VASP (PBEsol with hybrid band edges) run on SiGe:Ga (40% Ge, N_Ga = 10^20 cm⁻³, T_growth = 750 °C) finished: log₁₀ of the hole density in cm⁻³ = 20.00, acceptor binding energy = 0.0291 eV, common logarithm of the compensating charge per cubic centimetre = 15.25